Calculated properties

* Gd2Ti2O7 in C2/m, No. 12, (110) facet, O termination above O and Gd: r2SCAN calculated band gap at the surface 4.01 eV
* Cd7S5Se2 in R3m, No. 160: PET-OMAD-S (machine-learned potential) c44 13.72 GPa, ν_VRH 0.372, polycrystalline longitudinal sound velocity 3.937 km s⁻¹, S-wave velocity of the polycrystalline material 1.776 km s⁻¹, Debye characteristic temperature from elastic data 202.2 K
* Sc2TiO5 in Cmc2_1, No. 36: r2SCAN phonon free energy F_ph(50 K) 72 meV per atom, phonon free energy F_ph(100 K) 71 meV per atom, phonon free energy F_ph(200 K) 64 meV per atom, phonon free energy F_ph(298 K) 51 meV per atom, phonon free energy F_ph(600 K) -25 meV per atom, phonon free energy F_ph(1000 K) -181 meV per atom
* ScCoIr in Imma, No. 74: r2SCAN net magnetization 0.58 μB/atom
* YScPdPt in Amm2, No. 38: r2SCAN reflectance (λ = 450 nm) 45 %, reflectance (λ = 550 nm) 48 %, reflectance (λ = 633 nm) 52 %, reflectance (λ = 650 nm) 52 %
* Nb4Pd3PtGe4 in Pm, No. 6: HSEsol near-Fermi-level density of states (DOS, window half-width ≈ 0.4 eV) 0.409 states/eV per atom, energy of mixing ΔE_mix (reference states: NbPtGe and NbPdGe, both in space group Pnma) -3.742 meV per atom
* Fe5Co6Si in Immm, No. 71, (001) facet, 5.9 Å thick: HSE06 (remark: doubtful: it includes the strain energy of another functional's geometry) surface energy per unit area 2.83 J/m2
* Ba2ReO5 in Pnma, No. 62: r2SCAN average Bader charge of Ba 1.61 e, average Bader charge of Re 2.79 e, average Bader charge of O -1.20 e
* SrTeO4 in Pbcn, interstitial O, in the growth that favours it most: r2SCAN with HSE06 band edges (remark: further charges may be stable) defect formation energy at the valence band maximum (q = 0) 2.71 eV, defect formation energy at the valence band maximum (q = -1) 5.55 eV, defect formation energy at the valence band maximum (q = -2) 8.74 eV
* La2HgGe2 in P4/mbm: r2SCAN N_5d(E_F) of La in states/(eV·La atom) 0.66, N_4f(E_F) of La in states/(eV·La atom) 0.072, N_5d(E_F) of Hg in states/(eV·Hg atom) 0.026, N_4s(E_F) of Ge in states/(eV·Ge atom) 0.030, N_4p(E_F) of Ge in states/(eV·Ge atom) 0.29
* RaAlSi5O2N7 in P1: HSE06 calculated minimum direct band gap 5.79 eV, bandgap calculated with spin–orbit coupling (SOC) 5.13 eV, calculated lowest direct bandgap including spin-orbit interaction 5.79 eV
* La6NiAl2 in P-62m, No. 189: r2SCAN magnitude of the Al quadrupole coupling constant 8.32 MHz, highest-frequency Al NQR line 2.50 MHz